First-principles data

PET-OMAD-S (machine-learned potential) gives SnPbGe4 (space group No. 44) (shear strain of +2.25% between the [010] and [100] directions) a strain-induced change in total energy of 0.608 meV/atom and a τ of 0.304 GPa.
HISS predicts that MnNi5 (space group No. 65) (shear strain of +1.12% between the [100] and [010] directions) (remark: doubtful) has a strain-induced change in total energy of -27.64 meV/atom and a τ of -1.434 GPa.